formula  symmetry  method  magnon bandwidth from energy mapping [meV]  Curie-Weiss temperature from energy mapping [K]  mean-field Curie temperature from energy mapping [K]  spin-wave stiffness D from energy mapping [meV Å²]
rhombohedral GdBrCl  #160  r²SCAN+rVV10 fit to orders  75  734  734  30